Calculated properties

LiTiNiAl [F-43m] by PBE => unit cell volume 209.6 Å³, number of atoms in the cell 16
Y3SiN2 [P63/mmc, #194] by r2SCAN => conventional cell volume (12 atoms) 210.0 Å³
GaCl [Fm-3m, #225] by PBE => unit cell volume 226.9 Å³, number of atoms in the cell 8, volume per atom 28.36 Å³
TaMoS2Se2 [P3m1] by PBE+D3(BJ) => unit-cell volume 115.7 Å³, number of formula units Z 1
KYb(BH4)4 [C2/c] by r2SCAN => conventional cell volume 990.0 Å³, number of atoms in the cell 88
K2TiCl5 [P4/mmm, #123] by r2SCAN => unit cell volume (Z = 1) 233.3 Å³
NiIr4 [I4/m] by r2SCAN => unit cell volume 135.8 Å³, number of atoms in the cell 10
Pb2ScNbO6 [P4/mmm, #123] by PBE => cell volume (Z = 1) 138.7 Å³, volume per atom 13.87 Å³
V6CN [Pnn2] by r2SCAN => conventional cell volume 184.0 Å³, number of formula units Z 2
Pb3Zn3Se4Te2 [P3m1, #156] by r2SCAN => unit-cell volume (Z = 1) 387.4 Å³
AcGaO3 [R-3c] by r2SCAN => conventional cell volume (hexagonal axes, Z = 6) 369.3 Å³
NbSeBr3 [P2/c, #13] by r2SCAN+rVV10 => volume of the conventional unit cell 566.0 Å³, number of atoms in the cell 20, volume per atom 28.30 Å³
Ca2Ag2CuNi7 [Pm, #6] by SevenNet-0 (machine-learned potential) => unit cell volume (Z = 1) 172.7 Å³, volume per atom 14.39 Å³
KAl(SO4)2 [P-3, #147] by r2SCAN => unit-cell volume 154.1 Å³, number of formula units Z 1, volume per atom 12.84 Å³
BaAg2SiSTe3 [Cm, #8] by r2SCAN => cell volume V (16 atoms) 485.9 Å³, volume per atom 30.37 Å³
PbZrO3 [Ima2, #46] by HSE06 => unit cell volume (Z = 4) 307.3 Å³
ScGa [P21/m, #11] by PET-OMat-S (machine-learned potential) => conventional cell volume (Z = 2) 80.81 Å³
In3P2Sb [P3m1, #156] by r2SCAN+rVV10+SOC => volume of the conventional unit cell 170.1 Å³, number of formula units Z 1
NaZnGe [P4/nmm, #129] by optB88-vdW => conventional cell volume (6 atoms) 120.8 Å³
CoCu [C2/m, #12] by PET-OMat-S (machine-learned potential) => unit cell volume (Z = 4) 90.84 Å³
Ca2HfO4 [I4/mmm] by HSE06 => volume of the conventional unit cell (14 atoms) 198.5 Å³
PdP2 [C2/c] by r2SCAN => volume of the conventional unit cell (Z = 4) 202.6 Å³
Ce3Ni2Ge2N3 [I4/mmm, #139] by r2SCAN => unit cell volume (Z = 2) 312.8 Å³, volume per atom 15.64 Å³
Ti2W5 [C2/m, #12] by EAM (force field) => cell volume V (Z = 2) 228.4 Å³, volume per atom 16.32 Å³
CuNCO [Pm, #6] by rev-vdW-DF2 => unit cell volume 90.39 Å³, number of formula units Z 2, volume per atom 11.30 Å³
Na2TeO3 [Cc, #9] by r2SCAN => unit cell volume (Z = 4) 357.1 Å³
TiTaNi2Al4 [Pmm2, #25] by optPBE-vdW => unit-cell volume (8 atoms) 117.9 Å³
GaAlP2 [R3m, #160] by PET-MAD-S 1.6 (machine-learned potential) => volume of the conventional unit cell (hexagonal axes) 488.9 Å³, number of formula units Z 6
ordered Sn0.5Si0.25Ge0.25O2 [Immm, #71] by LDA => cell volume V (24 atoms) 239.6 Å³
ScZrSiGeAs2 [Pmm2, #25] by r2SCAN-L => volume of the conventional unit cell 112.5 Å³, number of formula units Z 1, volume per atom 18.75 Å³
Ta4Nb7O24(PO4)F4 [Cmm2] by HSE06 => cell volume (88 atoms) 1062 Å³
K4BeSb2 [R-3m, #166] by r2SCAN => unit cell volume (hexagonal axes) 852.8 Å³, number of formula units Z 3, volume per atom 40.61 Å³